Calculations on Sr₂Ag(AsO₄)₂ (C2/m) with r2SCAN shifted to the HSE06 gap yield a refractive index at 589 nm (along c) of 1.73, a refractive index at 589 nm (perpendicular to the bc plane) of 1.95 and a refractive index at 589 nm (along b) of 2.63.
Calculations on M-type hexaferrite BaFe₁₂O₁₉ with r2SCAN+U shifted to the HSE06 gap yield a refractive index at 589 nm (across c) of 2.44 and a refractive index at 589 nm (along c) of 2.34.
Calculations on GeSi₂As₄ (I-42m) with r2SCAN shifted to the HSE06 gap yield a refractive index at 589 nm (across c) of 5.10 and a refractive index at 589 nm (along c) of 4.59.
With r2SCAN+rVV10 shifted to the HSE06 gap, we obtain for K₃NpCl₆ (R-3) a refractive index at 589 nm (across c) of 1.58 and a refractive index at 589 nm (along c) of 1.60.
With r2SCAN shifted to the HSE06 gap, we obtain for Sn₂IF₃ (Cmcm) a refractive index at 589 nm (along a) of 2.34, a refractive index at 589 nm (along b) of 2.15 and a refractive index at 589 nm (along c) of 2.32.
As measured, Ta2O5 (phase not stated) has a refractive index of 2.28 (at 400 nm). Calculations on tantalum pentoxide (C2/m) with r2SCAN shifted to the HSE06 gap yield a refractive index at 589 nm (along b) of 2.03, a refractive index at 589 nm (at 4° from a) of 2.04 and a refractive index at 589 nm (nearly perpendicular to the ab plane) of 2.32.
Experiment gives CaFe3Si2O8(OH) (P21/c) a refractive index of 1.89 (ilvaite, at 589 nm, mean index). Calculations on monoclinic ilvaite CaFe₃Si₂O₈(OH) with r2SCAN+U shifted to the HSE06 gap yield a refractive index at 589 nm (along a) of 1.26, a refractive index at 589 nm (along b) of 1.92 and a refractive index at 589 nm (along c) of 1.93.
Calculations on Co2(TeO3)Cl2 (P21/m) with r2SCAN+U+rVV10 shifted to the HSE06 gap yield a refractive index at 589 nm (at 8° from c) of 1.99, a refractive index at 589 nm (along b) of 2.02 and a refractive index at 589 nm (nearly perpendicular to the bc plane) of 2.14.
With r2SCAN+rVV10 shifted to the HSE06 gap, we obtain for VPS₄ (C2/m) a refractive index at 589 nm (at 31° from c) of 2.57, a refractive index at 589 nm (along b) of 2.91 and a refractive index at 589 nm (at 29° from a) of 3.21.
With r2SCAN+rVV10 shifted to the HSE06 gap, we obtain for KAgTe (P6₃/mmc) a refractive index at 589 nm (across c) of 3.25 and a refractive index at 589 nm (along c) of 2.26.
Calculations on FrBiCl₁₄ (P1) with r2SCAN+rVV10 shifted to the HSE06 gap yield a refractive index at 589 nm (at 43° from c) of 1.70, a refractive index at 589 nm (at 32° from a) of 2.04 and a refractive index at 589 nm (at 23° from b) of 2.14.
With r2SCAN+rVV10 shifted to the HSE06 gap, we obtain for RbCaSbBr₆ (P312) a refractive index at 589 nm (across c) of 2.05 and a refractive index at 589 nm (along c) of 2.02.
Calculations on Na2LaBiS4 (P2/m) with r2SCAN+rVV10 shifted to the HSE06 gap yield a refractive index at 589 nm (nearly perpendicular to the bc plane) of 2.60, a refractive index at 589 nm (at 4° from c) of 2.80 and a refractive index at 589 nm (along b) of 2.85.
With r2SCAN+rVV10 shifted to the HSE06 gap, we obtain for Cs₃LaBr₆ (C2/c) a refractive index at 589 nm (at 14° from c) of 1.74, a refractive index at 589 nm (along b) of 1.75 and a refractive index at 589 nm (at 23° from a) of 1.76.
With r2SCAN shifted to the HSE06 gap, we obtain for CuPtIrS₄ (Imma) a refractive index at 589 nm (along a) of 4.10, a refractive index at 589 nm (along b) of 4.14 and a refractive index at 589 nm (along c) of 3.96.
With r2SCAN shifted to the HSE06 gap, we obtain for Sr₃ZnPtO₆ (R-3c) a refractive index at 589 nm (across c) of 2.06 and a refractive index at 589 nm (along c) of 2.16.
Calculations on K2TlUCl6 (C2/m) with r2SCAN+U shifted to the HSE06 gap yield a refractive index at 589 nm (at 20° from a) of 1.74, a refractive index at 589 nm (along b) of 1.75 and a refractive index at 589 nm (at 14° from c) of 1.76.
Calculations on Na₂Fe(CO₃)(PO₄) (P2₁/m) with r2SCAN+U shifted to the HSE06 gap yield a refractive index at 589 nm (along b) of 1.62, a refractive index at 589 nm (nearly perpendicular to the bc plane) of 1.65 and a refractive index at 589 nm (at 5° from c) of 1.76.
With r2SCAN shifted to the HSE06 gap, we obtain for GaBF₄ (Pnma) a refractive index at 589 nm (along a) of 1.58, a refractive index at 589 nm (along b) of 1.58 and a refractive index at 589 nm (along c) of 1.57.
Calculations on Mg₂MnF₆ (P-31m) with r2SCAN+U shifted to the HSE06 gap yield a refractive index at 589 nm (across c) of 1.43 and a refractive index at 589 nm (along c) of 1.42.
Calculations on KTmGeCl₆ (P312) with r2SCAN+rVV10 shifted to the HSE06 gap yield a refractive index at 589 nm (across c) of 1.88 and a refractive index at 589 nm (along c) of 1.82.
With r2SCAN+rVV10 shifted to the HSE06 gap, we obtain for PbCdIn₂Cl₆ (P4mm) a refractive index at 589 nm (across c) of 2.06 and a refractive index at 589 nm (along c) of 2.08.
Calculations on Tl₂In₃I₅ (C2/m) with r2SCAN+rVV10 shifted to the HSE06 gap yield a refractive index at 589 nm (at 44° from c) of 2.95, a refractive index at 589 nm (at 15° from a) of 2.97 and a refractive index at 589 nm (along b) of 2.97.
Calculations on SrNiF₄ (Cmc2₁) with r2SCAN+U shifted to the HSE06 gap yield a refractive index at 589 nm (along a) of 1.53, a refractive index at 589 nm (along b) of 1.51 and a refractive index at 589 nm (along c) of 1.52.